1. huntite-type HoAl3(BO3)4, (11-23) facet, 3 O termination above B and, on the other side, O termination above 2 O, O and Ho: r2SCAN meta-GGA average surface formation energy 1.30 J m-2, occupied surface-state energy referenced to the valence band top 1.27 eV, E_CBM − ESS (lowest unoccupied surface state) 0.93 eV, mean tensile surface stress τ (in-plane average) 1.7 N/m
2. tantalum cobalt boride (TaCo2B2) [I4/mmm, #139], -1.5% biaxial strain in the (110) plane: r2SCAN meta-GGA mean atomic volume 9 Å³ per atom
3. rhenium ruthenium boride (ReRuB4) [Pmma, #51]: r2SCAN meta-GGA TD-DFT reflectivity R at λ = 58.4 nm 44.4 %, TD-DFT reflectivity R at λ = 30.4 nm 1.16 %, attenuation length at a wavelength of 58.4 nm from time-dependent DFT 5.4 nm, attenuation length at a wavelength of 30.4 nm from time-dependent DFT 32.0 nm
4. trigonal CaO2H2(0001)/rhombohedral Cs2O(0001) interface, fit 2: r2SCAN+rVV10 with HSE06 band edges hole barrier from the film into the substrate -3.82 eV, electron barrier from the substrate into the film 0.0540 eV
5. Ca3SbCl3 [Pm-3m]: HSE06 hybrid DFT heat of formation -2.0 eV/atom
6. potassium manganese vanadium oxide (K2MnV2O7) [P-42_1m, #113]: HSE06, on the structure from r2SCAN+U, of the electrons alone, at long wavelengths birefringence 0.158, index of refraction (n) 1.699
7. Ru2MoAl [Fm-3m], (211) surface: r2SCAN meta-GGA surface formation energy 2.4 J m-2
8. TiNi2Rh [P4/mmm]: r2SCAN meta-GGA small-sphere absorption in water over the 400–700 nm range 6.7 μm²/μm³, small-sphere absorption in water over the 700–1350 nm range 2.0 μm²/μm³
9. rhombohedral BiAlO3(11-20)/cubic GaSb(110) interface: r2SCAN+rVV10 with HSE06 band edges hole barrier from the film into the substrate -3.05 eV
10. Ca2LaCu2Zn2Si4 [Immm, #71]: r2SCAN meta-GGA modulus of rigidity 51.9 GPa, E 128 GPa, transverse contraction ratio 0.23, ρ_calc 4.61 g/cm^3, bulk modulus 79.6 GPa, Ranganathan–Ostoja-Starzewski anisotropy index 0.14
11. GaBr2I [C2/m], on the lattice of ScBr2I: HSE06+D3 theoretical energy band gap 2.6 eV
12. Ti-Ag-Sn compound TiAgSn [F-43m, #216], on the lattice of ScAgSn: r2SCAN meta-GGA magnetic moment 0.3 μB per atom
13. SiC, vanadium hopping between interstitial positions, 3C, neutral, unpaired electrons: 5: HSE06 hybrid DFT (remark: In r2SCAN, at the highest saddle, a mostly filled level lies 0.13 eV above the host's conduction edge, so with that method's gap the defect may not hold this charge there; If the spin changes on the way, to 3 unpaired electrons, the barrier in r2SCAN could be as low as 2.88 eV; If the spin changes on the way, to 3 unpaired electrons, the barrier in HSE06 could be as low as 2.90 eV; If the spin changes on the way, to 1 unpaired electrons, the barrier in r2SCAN in the smaller cell could be as low as 3.09 eV; this method missed its lab check) migration energy barrier for 3D percolation 3.50 eV
14. Sr2MgTeO6 [C2/m, #12], (20-1) facet, a half layer of Mg termination above SrO2, from the bulk band edges: HSE06 hybrid DFT surface ionization potential (IP) 5.4 eV
15. amorphous HfAl2O5, Nb on Al's site, mean over sites, Fermi level at the valence band's top, against bcc Nb and fcc Al: r2SCAN meta-GGA (remark: the same calculation in HSE06 failed its lab check; a learned potential made the glass) formation energy for q = +2 -2.44 eV, formation energy for q = +1 0.04 eV, formation energy for q = 0 3.36 eV, formation energy for q = -1 7.27 eV
16. silver zinc indium selenide (AgZn2InSe4) [I-42m, #121], temperature: 900, bands: hse06, carriers: electrons, doping: 19: r2SCAN's bands fitted to HSE06's (with spin-orbit coupling) HSE06+SOC band gap of the bands used 1.40 eV
17. cubic HfW2(110)/orthorhombic La2TiO5(001): r2SCAN+rVV10 minimum distance across the interface d_min 2.02 Å, interface dipole 1.99 eV
18. Ni3SiO5 [R-3m, #166]: r2SCAN+U heat of formation -1.9 eV/atom
19. Cu2NiAl [P4/mmm]: r2SCAN meta-GGA R(450 nm) 50 %, R(550 nm) 51 %, R(633 nm) 54 %, R(650 nm) 56 %
20. L10 CoPt [P4/mmm, #123], +2% uniaxial strain along [001]: r2SCAN meta-GGA (remark: without LO-TO splitting) ω_max(Γ) 201 cm⁻¹
21. MnSiO3 [R-3], +1.6% biaxial strain in the (0001) plane: DFT (PBEsol) (remark: without LO-TO splitting) ω_max(Γ) 746 cm⁻¹
22. B1 MgSe: DFT (PBEsol) ρ_calc 4.243 g/cm^3, average nearest-neighbor distance ⟨dNN⟩ 2.724 Å, lattice parameter along the a axis 5.448 Å, average nearest-neighbor distance around Mg (CN = 6) 2.724 Å [lab value: density 4.21 g/cm³ (rock salt), a = 5.45 Å (rock-salt, 298 K)]
23. Ni-Ir compound NiIr3 [C2/m, #12]: r2SCAN meta-GGA magnetic moment 0.3 μB per atom
24. Mn3AlTe6 [Pm], at 300 K: r2SCAN+rVV10 cubic-to-harmonic force ratio in percent at classical thermal displacements 24, percent of heat-carrying phonon scattering due to four-phonon processes 11, coherences' conductivity κC as a percentage of total lattice thermal conductivity 5
25. palmierite-type Ba3(PO4)2: r2SCAN meta-GGA rms vibrational amplitude of barium along a single axis at T = 298 K 0.092 Å, rms vibrational amplitude of phosphorus along a single axis at T = 298 K 0.077 Å, rms vibrational amplitude of oxygen along a single axis at T = 298 K 0.105 Å
26. calcium platinum aluminum silicide (CaPtAl2Si) [I4mm, #107]: r2SCAN meta-GGA unscreened Drude ħω_p 4.70 eV, lowest of the three principal unscreened plasma energies 4.01 eV, ħω of the lowest plasmon 15.73 eV, solar energy absorption of an opaque layer 48 %, visible transmittance T_vis at a film thickness of 10 nm 18 %, spectral width of the hyperbolic regime 0.00 eV
27. strontium zinc oxide (Sr2ZnO3) [Pnma, #62], holes: r2SCAN + SOC Seebeck coefficient S at T = 600 K and doping concentration 1e+18 cm⁻³ 780 μV K⁻¹, Seebeck coefficient S at T = 600 K and doping concentration 1e+19 cm⁻³ 582 μV K⁻¹, Seebeck coefficient S at T = 600 K and doping concentration 1e+20 cm⁻³ 385 μV K⁻¹, Seebeck coefficient S at T = 600 K and doping concentration 1e+21 cm⁻³ 198 μV K⁻¹
28. Mo-Co-Pt compound MoCo2Pt [I4/mmm, #139], at 10 GPa: DFT-LDA theoretical energy band gap 0.0 eV
29. W2O4(PO4) [P2_12_12_1, #19]: HSE06 hybrid DFT thermal-conductivity-weighted median phonon mean free path at 300 K from HSE06 BTE calculations 11.9 nm, fraction of the scattering of heat-carrying phonons arising from four-phonon (4ph) processes in an HSE06 Boltzmann transport calculation at 300 K 12.2 %
30. La2Pd3PtP4 [P-4m2]: r2SCAN meta-GGA resistivity–mean free path product along the worst axis 52.6 ×10⁻¹⁶ Ω m²
31. In5GaAs2Sb4 [Cm, #8], +1% biaxial strain in the (010) plane, other dimensions held: r2SCAN meta-GGA average nearest-neighbor distance ⟨dNN⟩ 2.694 Å, minimum first-shell distance around As 2.513 Å, longest As–neighbour distance in the first coordination sphere 2.724 Å
32. C6O10N10F2 [P2_1/c, #14]: r2SCAN+rVV10 energy above the ground-state hull 909 meV per atom, cohesive energy per atom 4.48 eV/atom, ρ_calc 2.02 g/cm^3